PBE gives Ba2GdBiO6 in R-3 a volume of the conventional unit cell (hexagonal axes) of 497.1 Å³, a number of atoms in the cell of 30 and a volume per atom of 16.57 Å³. WC gives HfCoGa5 in P4/mmm a unit cell volume of 110.2 Å³ and a number of formula units Z of 1. r2SCAN predicts that strontium manganite in C2/m has a volume of the unit cell (Z = 8) of 461.2 Å³. LDA gives TiTaAl2 in P2/m a volume of the unit cell of 64.37 Å³, a number of formula units Z of 1 and a volume per atom of 16.09 Å³. AM05 predicts that CsBr2 in C2/m has a unit cell volume (Z = 4) of 575.5 Å³. PET-MAD-S 1.6 (machine-learned potential) predicts that copper zinc silicon sulfide in Pmn2_1 has a unit cell volume (Z = 2) of 287.1 Å³. r2SCAN gives VNi2Pt in P4/mmm a cell volume V (Z = 1) of 49.36 Å³. RPBE predicts that W5Si3-type Cr5Si3 has a unit cell volume (32 atoms) of 384.0 Å³ and a volume per atom of 12.00 Å³. r²SCAN+U gives AlVWO6 in Pbcn a unit cell volume (Z = 4) of 361.1 Å³ and a volume per atom of 10.03 Å³. r²SCAN+D4 gives MgLa2 in Cmcm a volume of the conventional unit cell of 402.0 Å³ and a number of formula units Z of 4. HSE06 gives MgAg2GeTe4 in I-42m a volume of the conventional unit cell (16 atoms) of 513.9 Å³. PET-OMat-S (machine-learned potential) gives CoAgCu4 in P4mm a unit cell volume (6 atoms) of 76.16 Å³. r²SCAN+rVV10 gives bismuth tantalate in P-1 a conventional cell volume (24 atoms) of 322.1 Å³ and a volume per atom of 13.42 Å³. PBEsol predicts that Cs2Au2HfSe4 in C222 has a unit cell volume (18 atoms) of 534.0 Å³. r2SCAN gives CuHg2GaTe2S2 in C2 a unit cell volume of 422.6 Å³ and a number of formula units Z of 2. r2SCAN predicts that Mg2Au3Al2 in C2/m has a volume of the conventional unit cell (14 atoms) of 253.4 Å³.